DFT results

Compound & Symmetry & Theory & ħω_p [eV] & Root-mean-square Fermi velocity [×10⁵ m/s] & Bulk resistivity × electron mean free path [×10⁻¹⁶ Ω m²] & Minimum plasma energy ħω_p [eV] & Plasma frequency along the direction where it is highest [eV] & Figure of merit ρλ along the optimal transport axis [×10⁻¹⁶ Ω m²] \\
\hline
Mg3WIr4 & P4/mmm & r2SCAN meta-GGA & 2.56 & 4.78 & 43.1 & 2.53 & 2.60 & 40.7 \\
tetragonal AuBi$_{2}$Rh$_{2}$ & P4/mbm, tetragonal & r2SCAN meta-GGA & 3.17 & 3.56 & 19.6 & 2.44 & 4.26 & 11.6 \\